Zn2SnSe4 (space group I-42m); r2SCAN; magnetic moment per formula unit 0.00 μB
TiRhCoAl (space group Pmmm, No. 47); PBE (remark: another spin order may be lower); total magnetic moment 0.59 μB/formula unit